Calculated properties

r2SCAN+rVV10 predicts that Pb2 Rb2 Se6 U1 in C2/m has an average Bader charge of Rb of 0.81 e, an average Bader charge of Pb of 0.97 e, an average Bader charge of U of 1.99 e and an average Bader charge of Se of -0.92 e.
r2SCAN gives Cu1 Ga3 Ge2 Sc3 in P-62m a closest Cu–Ga contact distance of 2.54 angstrom, a closest Ga–Ge contact distance of 2.62 angstrom and a closest Sc–Cu contact distance of 2.70 angstrom.
r2SCAN+rVV10 predicts that Fd-3m ZnRh2O4(110)/F-43m SiC(110) has a separation work of 3.45 J/m^2, a shortest film–substrate distance of 1.45 angstrom and an interface dipole of -0.47 eV.
SevenNet-0 (machine-learned potential) gives Nb1 Ni2 V5 in P-4m2 a G_VRH of 49.77 GPa, an E_Hill of 136.5 GPa, a highest Γ-point phonon frequency of the simulation cell of 245.8 cm^-1, a mixing enthalpy with respect to Pm-3n V3Ni and Pm-3n Nb3Ni of 34.05 meV per atom, a ν_H of 0.371 and a polycrystalline longitudinal sound velocity of 5.835 km s⁻¹.
r2SCAN+rVV10 predicts that MgBe2B2 in P-3m1 has a net magnetization of 0.00 Bohr magnetons per atom.
r2SCAN predicts that La1 S4 Sc2 in Cmcm has an interband ε_2 at 0.5 eV of 11, an interband ε_2 at 0.75 eV of 15, an interband ε_2 at 1 eV of 6.5, an interband ε_2 at 1.25 eV of 4.4, an interband ε_2 at 1.5 eV of 1.9 and an interband ε_2 at 2 eV of 0.63.
r2SCAN+U predicts that Ca1 Co1 La1 Nb1 O6 in Pc (at 600 K) has a frequency ω at which the normalized cumulative κ_L of 100 nm grains reaches 50% of 55 cm^-1 and a frequency ω at which the normalized cumulative κ_L of 100 nm grains reaches 90% of 270 cm^-1.
HSE06 with spin–orbit coupling gives holes in Cd2 Hg1 Te3 in Cc a S (300 K, doping 1e+18 cm⁻³) of 448 μV/K, a S (300 K, doping 1e+19 cm⁻³) of 255 μV/K, a S (300 K, doping 1e+20 cm⁻³) of 96 μV/K and a S (300 K, doping 1e+21 cm⁻³) of 29 μV/K.
r2SCAN gives As2 Ba2 Mn2 O1 in C2/m (at 600 K) a median heat-carrier MFP of 16 nm, a median speed of heat-carrying phonons of 2.2 km s⁻¹ and a median lifetime of heat-carrying phonons of 6.1 ps.
r2SCAN+rVV10 gives Dy1 Np1 Po4 in Imm2 a closest Dy–Po contact distance of 3.13 angstrom, a nearest-neighbour Po–Po distance of 3.14 angstrom and a closest Np–Po contact distance of 3.18 angstrom.
r2SCAN+rVV10 gives P4_2/mnm MgH2(101)/P2_1 Te2O5(100), fit 3 a separation work of 1.61 J/m^2, a shortest film–substrate distance of 1.69 angstrom and an interface dipole of -1.99 eV.
r2SCAN+rVV10 predicts that Gd(C2O4)Cl·3H2O in P2_1/c has a single-crystal elastic constant C11 of 74.8 GPa, a single-crystal elastic constant C12 of 24.8 GPa, a single-crystal elastic constant C13 of 38.8 GPa, a single-crystal elastic constant C22 of 36.7 GPa, a single-crystal elastic constant C23 of 25.3 GPa and a single-crystal elastic constant C33 of 82.3 GPa.